When Ca3GaAs3 in No. 62 is calculated with HSE06 + SOC, the Seebeck coefficient S of the undoped material at 600 K is -292 μV K⁻¹ and the Seebeck coefficient S of the undoped material at 900 K is -265 μV K⁻¹.
When LaCuZnP2 in No. 156 is calculated with HSE06 + SOC, the undoped a-axis Seebeck coefficient at room temperature is 93 μV K⁻¹, the undoped a-axis Seebeck coefficient at 600 K is 22 μV K⁻¹, the undoped a-axis Seebeck coefficient at 900 K is 9 μV K⁻¹, the intrinsic Seebeck coefficient along the c axis at room temperature is -406 μV K⁻¹, the intrinsic Seebeck coefficient along the c axis at 600 K is -198 μV K⁻¹ and the intrinsic Seebeck coefficient along the c axis at 900 K is -107 μV K⁻¹.